Simulation summary

With r²SCAN, we obtain for InLa5 [P-62m] a lightness (L*) of 87, a CIE a* of -2, a CIELAB b* (+ yellow, − blue) of 1 and a C* of 2. Calculations on ScLaS2 [R-3m] with r²SCAN yield a lightness (L*) of 73, a CIE a* of 12, a CIELAB b* (+ yellow, − blue) of 47 and a C* of 48. With r²SCAN, we obtain for rock-salt TaC [Fm-3m] a lightness (L*) of 82, a CIELAB b* (+ yellow, − blue) of 29 and a C* of 29. With r²SCAN, we obtain for Ca2NiCu2 [Immm] a lightness (L*) of 81, a CIE a* of 0.00, a CIELAB b* (+ yellow, − blue) of 6 and a C* of 7. Calculations on Al3Pt4Sr2Si [P-4m2] with r²SCAN yield a lightness (L*) of 82, a CIE a* of -2, a CIELAB b* (+ yellow, − blue) of 5 and a C* of 5. Calculations on RuMnYC2 [I-4m2] with r²SCAN yield a lightness (L*) of 76, a CIE a* of -1, a CIELAB b* (+ yellow, − blue) of 3 and a C* of 4. Calculations on AlMg11La [C2/m] with r²SCAN yield a lightness (L*) of 90, a CIE a* of 1, a CIELAB b* (+ yellow, − blue) of 1 and a C* of 1. With r2SCAN+rVV10, we obtain for SbP2 [C2/m] a lightness (L*) of 72, a CIE a* of 1, a CIELAB b* (+ yellow, − blue) of 3 and a C* of 3. Calculations on Cu3Te2 [P-421m] with r²SCAN yield a lightness (L*) of 57, a CIE a* of -2, a CIELAB b* (+ yellow, − blue) of -10 and a C* of 10. With r2SCAN+U+rVV10, we obtain for Rb2NaMnBr6 [Fm-3m] a lightness (L*) of 32, a CIE a* of -4, a CIELAB b* (+ yellow, − blue) of -12 and a C* of 12. With r2SCAN+rVV10, we obtain for ScTe4 [P4/mcc] a lightness (L*) of 73, a CIE a* of -4, a CIELAB b* (+ yellow, − blue) of -1 and a C* of 5. With r²SCAN, we obtain for Ca2Cu3GaGe4 [P-4m2] a lightness (L*) of 74, a CIE a* of 2, a CIELAB b* (+ yellow, − blue) of -4 and a C* of 4. Calculations on Pt9AgGa2 [P4/mmm] with r²SCAN yield a lightness (L*) of 84, a CIE a* of -3, a CIELAB b* (+ yellow, − blue) of 3 and a C* of 4. Calculations on CuPdBa2P2 [P-6m2] with r²SCAN yield a lightness (L*) of 65, a CIE a* of -4, a CIELAB b* (+ yellow, − blue) of 3 and a C* of 5. Calculations on SnMgSc4C2 [P-6m2] with r²SCAN yield a lightness (L*) of 75, a CIE a* of 1, a CIELAB b* (+ yellow, − blue) of 11 and a C* of 11. Calculations on Sr2Ag7In [P-4m2] with r²SCAN yield a lightness (L*) of 89, a CIE a* of 1, a CIELAB b* (+ yellow, − blue) of 2 and a C* of 2. With r²SCAN, we obtain for MnTcCeSi2 [I-4m2] a lightness (L*) of 77, a CIE a* of -2, a CIELAB b* (+ yellow, − blue) of 6 and a C* of 6. Calculations on V3C [Cmcm] with r²SCAN yield a lightness (L*) of 79, a CIE a* of 0.00, a CIELAB b* (+ yellow, − blue) of 0.00 and a C* of 0.00. With r²SCAN, we obtain for SnAuSc2 [I4/mmm] a lightness (L*) of 68, a CIE a* of -1, a CIELAB b* (+ yellow, − blue) of -7 and a C* of 7. Calculations on Ir3Te2Se4 [C2/m] with r²SCAN yield a lightness (L*) of 71, a CIE a* of 2, a CIELAB b* (+ yellow, − blue) of -5 and a C* of 5. Calculations on Rh2Mg2Ca [P4/mbm] with r²SCAN yield a lightness (L*) of 77, a CIE a* of 3, a CIELAB b* (+ yellow, − blue) of 1 and a C* of 3. With r²SCAN, we obtain for SnV6P [Pm-3] a lightness (L*) of 81, a CIE a* of 2, a CIELAB b* (+ yellow, − blue) of 3 and a C* of 4. With r²SCAN, we obtain for Ga3Ru2Ca [P6/mmm] a lightness (L*) of 70, a CIE a* of -3, a CIELAB b* (+ yellow, − blue) of 1 and a C* of 3. With r²SCAN, we obtain for Pt3BiO6 [Cmmm] a lightness (L*) of 62, a CIE a* of 5, a CIELAB b* (+ yellow, − blue) of -3 and a C* of 6. Calculations on CuMo6Se6 [C2/m] with r2SCAN+rVV10 yield a lightness (L*) of 71, a CIE a* of -1, a CIELAB b* (+ yellow, − blue) of -3 and a C* of 3. Calculations on RhPb2NaO6 [R3] with r²SCAN yield a lightness (L*) of 57, a CIE a* of 0.00, a CIELAB b* (+ yellow, − blue) of 9 and a C* of 9. Calculations on In3Ru2Sc3 [P-62m] with r²SCAN yield a lightness (L*) of 78, a CIE a* of 4, a CIELAB b* (+ yellow, − blue) of 3 and a C* of 5. With r²SCAN, we obtain for Sn2ZnAgBa2 [P-6m2] a lightness (L*) of 74, a CIE a* of -2, a CIELAB b* (+ yellow, − blue) of 21 and a C* of 22. Calculations on AuRh2Cr [P4/mmm] with r²SCAN yield a lightness (L*) of 88, a CIE a* of -1, a CIELAB b* (+ yellow, − blue) of 7 and a C* of 7. Calculations on GaMnCr [I4mm] with r²SCAN yield a lightness (L*) of 77, a CIE a* of -4, a CIELAB b* (+ yellow, − blue) of 5 and a C* of 6. With r²SCAN, we obtain for Ga3Cu4Sr2Ge [P-4m2] a lightness (L*) of 86, a CIE a* of 1, a CIELAB b* (+ yellow, − blue) of 8 and a C* of 8. Calculations on Bi3IrBa [Pmn21] with r2SCAN+rVV10 yield a lightness (L*) of 75, a CIE a* of 2, a CIELAB b* (+ yellow, − blue) of 0.00 and a C* of 2.